Simulation summary

| Compound | Symmetry | Method | Result |
|---|---|---|---|
| GeO | P4/nmm | optB88-vdW | cell volume 60.78 Å³; number of atoms in the cell 4; volume per atom 15.19 Å³ |
| cubic ScPb₂TaO₆ | - | r2SCAN | cell volume (40 atoms) 540.5 Å³ |
| ZrNiSi₂ | Pmn2₁ | PBEsol | cell volume 112.3 Å³; number of atoms in the cell 8; volume per atom 14.03 Å³ |
| LaTiO₂S | P4/mmm | MACE-MPA-0 (machine-learned potential) | cell volume 75.72 Å³; number of formula units Z 1; volume per atom 15.14 Å³ |
| NbMo3S7Se | Pm | rev-vdW-DF2 | cell volume (12 atoms) 221.0 Å³; volume per atom 18.42 Å³ |
| B₂NAs | R3m | GFN1-xTB (tight binding) | cell volume (hexagonal axes, Z = 3) 116.7 Å³ |
| Pb₂HfSnO₆ | P4/mmm | r2SCAN | cell volume (Z = 1) 137.8 Å³; volume per atom 13.78 Å³ |
| YIn₃₁Te₃₂S₁₆ | Cm | HSEsol | cell volume 5194 Å³; number of atoms in the cell 160 |
| Ca₅AsP₇ | Cm | PBEsol | cell volume (Z = 2) 573.9 Å³; volume per atom 22.07 Å³ |
| WFe₄ | I4/mmm | PET-OMat-S (machine-learned potential) | cell volume 123.8 Å³; number of formula units Z 2 |
| fcc Sr | - | OFR2 | cell volume (4 atoms) 217.0 Å³ |
| BeHg₃Te₄ | P-4m2 | revTPSS | cell volume (8 atoms) 255.3 Å³ |
| HoCo12B6 | R-3m | r2SCAN | cell volume (hexagonal axes) 554.0 Å³; number of formula units Z 3 |
| Ag3Au4Al2 | C2/m | r2SCAN | cell volume 304.7 Å³; number of formula units Z 2 |
| cubic Cs₃AlF₆ | - | MACE-MPA-0 (machine-learned potential) | cell volume (40 atoms) 838.2 Å³; volume per atom 20.96 Å³ |
| Tl₃AlGa₂Se₄Te₂ | Cm | rVV10 | cell volume 746.8 Å³; number of atoms in the cell 24; volume per atom 31.12 Å³ |